Simulation summary

Task: estimate the r²SCAN result for Cu₂NiS₄ (Imma).
Answer: interband ε2 (3 eV) 7.4 and interband ε2 (5 eV) 3.4

Task: estimate the r²SCAN result for La2CoN2 (I4/mmm).
Answer: resistivity times mean free path along worst axis 44.1 ×10⁻¹⁶ Ω m²

Q: What does HSE06 + spin-orbit coupling give for ordered YAgTe₁.₅Se₀.₅ (Cm)?
A: The undoped Seebeck coefficient (600 K) is 194 μV/K and the undoped Seebeck coefficient (900 K) is 87 μV/K.

Q: What does r²SCAN give for double perovskite Ba₂LuSbO₆?
A: The volume is 14.7 Å³/atom.

Task: estimate the r²SCAN result for Gd₅Fe₂B₆ (R-3m).
Answer: field gradient Vzz (Fe) 0.07 ×10²¹ V/m², field gradient's asymmetry (Fe) 0.00, field gradient Vzz (B) 0.39 ×10²¹ V/m², field gradient's asymmetry (B) 0.48, quadrupole coupling size (B) 0.386 MHz and highest NQR line (B) 0.200 MHz

Q: What does PBEsol give for Mn₂CoGe (F-43m) (external pressure of 12 GPa)?
A: The density of states within about 0.2 eV of the Fermi level is 0.807 states/eV per atom, the mean Fermi velocity is 1.283 10⁵ m/s, the spin polarisation near the Fermi level is 97.55 % and the largest spin moment on one atom is 2.461 μB.

Q: What does r2SCAN + spin-orbit coupling give for C₈H₅N₄NaO₄ (P-1) (remark: The holes are so heavy that they may hop rather than move in bands, which the calculation assumes)?
A: The undoped Seebeck coefficient (900 K) is -452 μV/K.

Task: estimate the r²SCAN result for La2MgTiO6 (C2/m).
Answer: electron density of states mass 3.3 m_e, effective density of conduction states at 300 K 1.5e+20 per cm³, distance to the next conduction band 0.20 eV, hole mass 2.0 m_e, hole density of states mass 2.8 m_e and effective density of valence states at 300 K 1.2e+20 per cm³

Task: estimate the r²SCAN result for Y₂Al₃ (Cmce).
Answer: plasma frequency 3.64 eV, rms Fermi velocity 4.08 ×10⁵ m/s, resistivity times mean free path 16.4 ×10⁻¹⁶ Ω m², lowest plasma frequency 2.26 eV, highest plasma frequency 4.95 eV and resistivity times mean free path along best axis 9.74 ×10⁻¹⁶ Ω m²

Q: What does r²SCAN give for Yb₄Ru₇Sb₆ (Im-3m)?
A: The plasma frequency is 1.75 eV, the rms Fermi velocity is 1.72 ×10⁵ m/s, the resistivity times mean free path is 32.9 ×10⁻¹⁶ Ω m² and the spin polarisation of current is 39 %.

Task: estimate the r2SCAN+rVV10 result for Sr₂SiSe₄ (Ama2).
Answer: vibrational free energy (50 K) 29 meV/atom, vibrational free energy (100 K) 23 meV/atom, vibrational free energy (200 K) -1 meV/atom, vibrational free energy (298 K) -35 meV/atom, vibrational free energy (600 K) -184 meV/atom and vibrational free energy (1000 K) -440 meV/atom

Q: What does r²SCAN give for Au₄Ge (I-42m)?
A: The theoretical band gap is 0.00 eV.

Task: estimate the r²SCAN result for Ca₂PdAg (Fm-3m).
Answer: interband ε2 (3 eV) 5.3 and interband ε2 (5 eV) 4.2

Q: What does r2SCAN+rVV10 give for Cs₃In₂Cl₉ (R-3c) (T = 300 K)?
A: The frequency below which heat is carried in 100 nm grains (50%) is 28 cm-1 and the frequency below which heat is carried in 100 nm grains (90%) is 73 cm-1.

Task: estimate the HSE06 result for SnSiS2Se2 (C2).
Answer: theoretical band gap 2.92 eV

Task: estimate the rVV10 result for C₅H₁₀N₂Te₂ (C2/c).
Answer: volume 10.9 Å³/atom